Calculated properties

formula & space group & method & result \\
\hline
In2ZnCu2Se4S & Cm & SevenNet-0 (machine-learned potential) & cell volume V 486.7 Å³; number of atoms in the cell 20; volume per atom 24.34 Å³ \\
NiCoGeSi & Pmc21 & PET-OMat-S (machine-learned potential) & volume of the unit cell 101.5 Å³; number of atoms in the cell 8 \\
rock-salt tin(II) telluride & - & DFT-r2SCAN & volume of the unit cell 258.4 Å³; number of atoms in the cell 8; volume per atom 32.30 Å³ \\
tin carbide (SnC) & R3m & DFT-PBEsol & volume of the conventional unit cell (hexagonal axes, 66 atoms) 1051 Å³ \\
SrInBi2 & P4/mmm & HISS+SOC & unit-cell volume 126.1 Å³; number of formula units Z 1 \\
Al3V2 & C2/m & DFT-PBEsol & cell volume 142.4 Å³; number of formula units Z 2; volume per atom 14.24 Å³ \\
YAu2 & I4/mmm & DFT (LDA) & cell volume 118.2 Å³; number of formula units Z 2 \\
LuFrO2 & Pbca & r²SCAN+rVV10 & unit-cell volume (Z = 16) 1452 Å³; volume per atom 22.68 Å³ \\
PbK3Se3 & C2/m & DFT-r2SCAN & unit cell volume (Z = 4) 993.3 Å³ \\
lithia (Li2O) & Pn-3m & DFT-PBE & unit-cell volume 72.38 Å³; number of atoms in the cell 6 \\
W2Ta5Mo & P4/mmm & DFT-r2SCAN & unit cell volume 136.7 Å³; number of atoms in the cell 8 \\
MoNb2Ti2C5 & R-3m & r²SCAN+rVV10 & cell volume V (hexagonal axes, Z = 3) 318.2 Å³ \\